Computed values

Within PBE+D3(BJ), AlB7As8 (Fmm2) is found to have a unit cell volume of 1175 Å³, a number of formula units Z of 4 and a volume per atom of 18.36 Å³. Ni3Si (Pm-3m) was studied in SG4, where its unit cell volume (4 atoms) equals 41.53 Å³.